Simulation summary

r²SCAN with HSE06 band edges predicts that a Li substitutional on Mg in Mg3 O4 Zn1 (Pm-3m, cubic) (under the most favorable growth conditions for the defect) has a formation energy at the VBM for charge state 0 of 1.40 eV and a formation energy at the VBM for charge state -1 of 1.48 eV. r²SCAN with HSE06 band edges gives an Al substitutional on Si in ringwoodite (Mg2SiO4) (under the most favorable growth conditions for the defect) (remark: further charges may be stable) a formation energy at the VBM for charge state 0 of 1.53 eV and a formation energy at the VBM for charge state -1 of 3.53 eV. r²SCAN+rVV10 with HSE06 band edges gives a Cd monovacancy in As1 Cd1 Cs1 Se3 (P21/c, monoclinic) (under the most favorable growth conditions for the defect) a formation energy at the VBM for charge state +2 of -0.02 eV, a formation energy at the VBM for charge state +1 of 0.91 eV, a formation energy at the VBM for charge state 0 of 0.91 eV, a formation energy at the VBM for charge state -1 of 2.57 eV and a formation energy at the VBM for charge state -2 of 3.60 eV. r²SCAN with HSE06 band edges predicts that antisite In on the Mg sublattice in Ag1 F6 In1 Mg1 (P42nm, tetragonal) (under the most favorable growth conditions for the defect) has a formation energy at the VBM for charge state -1 of 4.99 eV. r²SCAN with HSE06 band edges gives interstitial Ag in zinc-blende GaAs (F-43m) (in the growth that favours it most) a formation energy at the VBM for charge state +1 of 1.50 eV and a formation energy at the VBM for charge state 0 of 2.85 eV. r²SCAN with HSE06 band edges predicts that a Ca monovacancy in Ca2 O4 Pd1 (Pbam, orthorhombic) (μi fixed by the host's decomposition phases) has a formation energy at the VBM for charge state +2 of 4.48 eV, a formation energy at the VBM for charge state 0 of 3.93 eV, a formation energy at the VBM for charge state -1 of 4.16 eV and a formation energy at the VBM for charge state -2 of 5.13 eV. r²SCAN+rVV10 with HSE06 band edges predicts that a N substitutional on S in 1T-PtS2 (under the most favorable growth conditions for the defect) has a formation energy at the VBM for charge state +1 of 4.44 eV, a formation energy at the VBM for charge state 0 of 3.75 eV and a formation energy at the VBM for charge state -1 of 4.56 eV. r²SCAN with HSE06 band edges predicts that a Fe substitutional on Sr in N2 Si1 Sr1 (P21/c, monoclinic) (under the most favorable growth conditions for the defect) has a formation energy at the VBM for charge state -4 of 17.03 eV. r²SCAN with HSE06 band edges gives a N substitutional on O in La1 O6 Y3 (C2, monoclinic) (4c site (0.16, 0.41, 0.02), most favorable growth conditions for this defect) (remark: further charges may be stable) a formation energy at the VBM for charge state +2 of -1.31 eV, a formation energy at the VBM for charge state 0 of 2.00 eV and a formation energy at the VBM for charge state -1 of 4.29 eV. r²SCAN with HSE06 band edges gives an O monovacancy in Ag1 O3 Ta1 (R-3c, rhombohedral) (μi fixed by the host's decomposition phases) (remark: further charges may be stable) a formation energy at the VBM for charge state +2 of -0.97 eV, a formation energy at the VBM for charge state +1 of 1.91 eV and a formation energy at the VBM for charge state 0 of 4.55 eV. r²SCAN+rVV10 with HSE06 band edges gives a Ho substitutional on Cd in Cd4 Se3 Te1 (P-43m, cubic) (under the most favorable growth conditions for the defect) (remark: further charges may be stable) a formation energy at the VBM for charge state +1 of -0.11 eV and a formation energy at the VBM for charge state 0 of 1.27 eV. r²SCAN with HSE06 band edges predicts that interstitial O in Y4Zr3O12 (P-1) (in the growth that favours it most) has a formation energy at the VBM for charge state +2 of 0.67 eV, a formation energy at the VBM for charge state +1 of 0.94 eV, a formation energy at the VBM for charge state 0 of 1.87 eV, a formation energy at the VBM for charge state -1 of 4.44 eV and a formation energy at the VBM for charge state -2 of 5.78 eV. r²SCAN with HSE06 band edges gives a Sb substitutional on Ge in KTP-type KGeO(PO4) (4a position (0.13, 0.5, 0.56), optimal growth conditions for forming this defect) a formation energy at the VBM for charge state +1 of -2.83 eV, a formation energy at the VBM for charge state 0 of 1.37 eV and a formation energy at the VBM for charge state -1 of 5.04 eV. r²SCAN with HSE06 band edges gives a Cl substitutional on S in zinc-blende MgS (under the most favorable growth conditions for the defect) (remark: further charges may be stable) a formation energy at the VBM for charge state +1 of -2.56 eV and a formation energy at the VBM for charge state -1 of 6.84 eV. r²SCAN+rVV10 with HSE06 band edges gives Cr on Tb's site in BaTb2S4 (Pnma) (site 4c at 0.08 0.25 0.9, in the growth that favours it most) (remark: further charges may be stable) a formation energy at the VBM for charge state 0 of 0.76 eV and a formation energy at the VBM for charge state -1 of 3.12 eV. r²SCAN with HSE06 band edges predicts that an Al substitutional on C in antifluorite Be2C (under the most favorable growth conditions for the defect) (remark: further charges may be stable) has a formation energy at the VBM for charge state +3 of 7.32 eV, a formation energy at the VBM for charge state +2 of 7.39 eV, a formation energy at the VBM for charge state +1 of 7.88 eV, a formation energy at the VBM for charge state 0 of 8.86 eV and a formation energy at the VBM for charge state -1 of 10.27 eV.